Calculated properties

CsEuHgTe3 (Cmcm)
functional: r2SCAN+rVV10
absolute value of the spin moment μ_S at the Eu site (SOC included): 6.57 Bohr magnetons

I2OV (Immm)
functional: r2SCAN+U+rVV10
absolute value of the spin moment μ_S at the V site (SOC included): 1.07 Bohr magnetons
absolute value of the spin moment μ_S at the O site (SOC included): 0.18 Bohr magnetons

Am2I5 (P21/m)
functional: r2SCAN+rVV10
absolute value of the spin moment μ_S at the Am site (SOC included): 6.20 Bohr magnetons
total spin mag. moment incl. SO coupling: 12.72 μB per formula unit

Hf2PtV (P4/mmm)
functional: r2SCAN meta-GGA
absolute value of the spin moment μ_S at the V site (SOC included): 1.81 Bohr magnetons
total spin mag. moment incl. SO coupling: 1.93 μB per formula unit